crystal & symmetry & case & method & remark & result \\
\hline
monoclinic Ca$_{2}$Cd$_{3}$Se$_{4}$Te & Cm & uniaxial strain ε = +1.5% along [100] & DFT (PBEsol) & - & lowest zone-center optical phonon frequency (negative if imaginary) 32.91 cm⁻¹ \\
monoclinic Ag$_{2}$AuAlF$_{6}$ & C2/m & - & r2SCAN+SOC & - & electrical conductivity per relaxation time σ/τ of the undoped material in its most conductive direction at 900 K 0.00045 ×10¹⁸ per Ω m s; undoped electrical conductivity over relaxation time along the second principal axis at 900 K 0.00019 ×10¹⁸ per Ω m s; undoped σ/τ along the least conducting axis at 900 K 0.00012 ×10¹⁸ per Ω m s \\
rhombohedral Zr$_{2}$Fe$_{3}$Ir & R-3m & - & DFT (r2SCAN) & - & Drude plasma frequency 3.55 eV; root-mean-square Fermi velocity 3.32 ×10⁵ m/s; bulk resistivity × electron mean free path 13.6 ×10⁻¹⁶ Ω m²; plasma frequency along the direction where it is lowest 3.54 eV; maximum plasma energy ħω_p 3.56 eV; ρλ product along the best axis 13.2 ×10⁻¹⁶ Ω m² \\
tetragonal Hf$_{2}$Pt$_{2}$Au & P4/mbm & - & DFT (r2SCAN) & - & CIE L* 73; redness (a*) 1; b* 3; chroma (C*$_{ab}$) 3 \\
CuSiO3 & Pmma & Sn substituting for Si, 1 in 6 & PBEsol+DMFT & not the ground state & largest long-lived d-shell local moment in the paramagnetic state 0.869 μB; largest instantaneous d-shell magnetic moment 0.943 μB \\
β-Mo$_{2}$N(100) grown on stannite Ag$_{2}$ZnSnS$_{4}$(110) & - & - & r2SCAN+rVV10 & this method failed a lab check: work of separation & ideal work of separation (W$_{sep}$) 1.88 J m-2 \\
tetragonal Tc$_{2}$Si & I4/mmm & - & DFT (r2SCAN) & - & shear modulus G 152 GPa; Young's modulus 389 GPa \\
triclinic Cd$_{2}$SiGeP$_{3}$Sb & P1 & - & DFT (r2SCAN) & - & atomic volume 24 A^3/atom \\
monoclinic MnZrTe$_{4}$ & P2/m & - & r2SCAN+rVV10 & - & Drude plasma frequency 2.92 eV; root-mean-square Fermi velocity 4.48 ×10⁵ m/s; bulk resistivity × electron mean free path 28.5 ×10⁻¹⁶ Ω m²; plasma frequency along the direction where it is lowest 2.31 eV; maximum plasma energy ħω_p 3.30 eV; ρλ product along the best axis 21.6 ×10⁻¹⁶ Ω m² \\
rhombohedral Mg$_{4}$HgS$_{5}$ & R3m & - & DFT (r2SCAN) & - & elastic stiffness C11 91.5 GPa; elastic stiffness C12 46.4 GPa; elastic stiffness C13 40.0 GPa; elastic stiffness C33 98.5 GPa; elastic stiffness C44 16.8 GPa; elastic stiffness C14 -8.7 GPa \\
tetragonal ZnGeP$_{2}$(100) grown on tetragonal Ga$_{2}$AsP(001) [zincblende (100)], lattice match 4 & - & - & r2SCAN+rVV10 & - & closest approach of atoms across the junction 2.31 Å \\
monoclinic C$_{17}$H$_{11}$CoN$_{3}$O$_{4}$ & Pc & - & r2SCAN+rVV10 shifted to the HSE06 gap & - & index of refraction at 4° to the a-axis for a wavelength of 589 nm 1.71; n (E ∥ b, λ = 589 nm) 1.88; index of refraction at 589 nm almost perpendicular to the ab-plane 1.95 \\
tetragonal MnZr₃C & #129 & - & DFT (r2SCAN) & - & shear modulus G 71 GPa; Young's modulus 178 GPa \\
orthorhombic LaSc$_{2}$Se$_{4}$ & Cmcm & - & DFT (r2SCAN) & - & volume-normalised absorption cross-section of a small spherical particle in water over 400–700 nm 2.4 μm²/μm³; volume-normalised absorption cross-section of a small spherical particle in water over 700–1350 nm 9.6 μm²/μm³ \\
HfMoSb & I4/mmm & - & HSE12 & - & D(E) averaged from about 0.4 eV below to about 0.4 eV above E$_{F}$ 0.154 states/eV per atom \\
rhombohedral Nb$_{2}$CrCo$_{3}$ & R-3m & - & DFT (r2SCAN) & - & Drude plasma frequency 1.80 eV; root-mean-square Fermi velocity 1.37 ×10⁵ m/s; bulk resistivity × electron mean free path 22.7 ×10⁻¹⁶ Ω m²; plasma frequency along the direction where it is lowest 1.74 eV; maximum plasma energy ħω_p 1.84 eV; ρλ product along the best axis 21.6 ×10⁻¹⁶ Ω m² \\
TiAl(101)/Hf-terminated SrHfO$_{3}$(101) interface & - & - & r2SCAN+rVV10 & this method failed a lab check: a work of adhesion's change between two substrates & separation work 1.63 J m-2; effective work of adhesion min(W$_{sep}$, 2γ_metal) 1.63 J m-2; Young–Dupré contact angle 102 degrees \\
cubic magnesium peroxide & Pa-3 & Cl$_{\mathrm{O}}$ center & hybrid DFT (HSE06) & - & transition level ε(1+/0) measured from the VBM 2.21 eV; transition level ε(1+/0) measured down from the CBM 4.14 eV; transition level ε(0/1-) measured from the VBM 3.35 eV; transition level ε(0/1-) measured down from the CBM 3.01 eV \\
La4Mg7Sn6 & C2/m & - & DFT (r2SCAN) & - & DOS at the Fermi level (SOC included) 0.40 per eV per atom \\
Hf4CoPt & I422 & - & DFT (r2SCAN) & - & average Hf Bader charge 0.99 e; average Co Bader charge -1.49 e; average Pt Bader charge -2.47 e \\
amorphous O$_{60}$La$_{40}$ & - & C$_{\mathrm{i}}$ center, average over sites & hybrid DFT (HSE06) & this method failed its lab check; a learned potential made the glass; often metastable & transition level ε(1+/0) measured from the VBM 3.54 eV; transition level ε(1+/0) measured down from the CBM 1.25 eV; transition level ε(0/1-) measured from the VBM 3.31 eV; transition level ε(0/1-) measured down from the CBM 1.48 eV; transition level ε(1-/2-) measured from the VBM 3.41 eV; transition level ε(1-/2-) measured down from the CBM 1.38 eV \\
hexagonal ThIr$_{3}$B$_{2}$ & P6/mmm & - & DFT (r2SCAN) & - & partial DOS of Th 6d states at E$_{F}$ per eV and Th atom 0.32; partial DOS of Th 5f states at E$_{F}$ per eV and Th atom 0.15; partial DOS of Ir 5d states at E$_{F}$ per eV and Ir atom 0.31; partial DOS of B 2p states at E$_{F}$ per eV and B atom 0.12 \\
ThCr2Si2-type BaRu$_{2}$As$_{2}$(101) surface & - & 7.8 Å thick film & DFT (r2SCAN) & - & average nearest-neighbor distance 2.602 Å; slab thickness between the outermost nuclei 6.688 Å; closest atom–atom distance 2.376 Å \\
LaSb3 & C2/m & - & r2SCAN+rVV10 & - & first-neighbor distance r(Sb–Sb) 2.88 Å; La–Sb nearest-neighbor distance 3.33 Å \\